Calculated properties

According to DFT (r2SCAN), SrO2 [C2/c] has a phonon entropy S_ph(50 K) of 5.1 J/(mol K), a phonon entropy S_ph(100 K) of 20.4 J/(mol K), a phonon entropy S_ph(200 K) of 51.3 J/(mol K), a phonon entropy S_ph(298 K) of 74.7 J/(mol K), a phonon entropy S_ph(600 K) of 121.5 J/(mol K) and a phonon entropy S_ph(1000 K) of 158.4 J/(mol K). In the lab, SrO2 (I4/mmm) shows a standard entropy of 59 J/(mol K) (298 K).
According to DFT (r2SCAN), NaEr(SO4)2 [P21/m] has a phonon entropy S_ph(50 K) of 20 J/(mol K), a phonon entropy S_ph(100 K) of 68 J/(mol K), a phonon entropy S_ph(200 K) of 157 J/(mol K), a phonon entropy S_ph(298 K) of 228 J/(mol K), a phonon entropy S_ph(600 K) of 388 J/(mol K) and a phonon entropy S_ph(1000 K) of 527 J/(mol K).
According to r2SCAN+rVV10, ZnIn2Te2Se2 [P1] has a phonon entropy S_ph(50 K) of 52.5 J/(mol K), a phonon entropy S_ph(100 K) of 124.6 J/(mol K), a phonon entropy S_ph(200 K) of 227.5 J/(mol K), a phonon entropy S_ph(298 K) of 293.3 J/(mol K), a phonon entropy S_ph(600 K) of 413.0 J/(mol K) and a phonon entropy S_ph(1000 K) of 501.9 J/(mol K).
According to r2SCAN+U+rVV10, MnPO3F·2H2O [P-1] has a phonon entropy S_ph(50 K) of 13 J/(mol K), a phonon entropy S_ph(100 K) of 49 J/(mol K), a phonon entropy S_ph(200 K) of 122 J/(mol K), a phonon entropy S_ph(298 K) of 185 J/(mol K), a phonon entropy S_ph(600 K) of 326 J/(mol K) and a phonon entropy S_ph(1000 K) of 449 J/(mol K).